Calculated properties

1. rhombohedral Ga$_2$Pt$_4$MgLa (space group R$\bar{3}$m): DFT-r2SCAN unscreened intraband plasma energy 4.93 eV, lowest unscreened intraband plasma energy over electric-field directions 3.54 eV, position of the lowest plasmon resonance 12.46 eV, negative of the ratio of the real to the imaginary part of the permittivity at 633 nm 0.68, solar absorptivity of the opaque material 34 %, visible light transmittance of a 10 nm film 29 %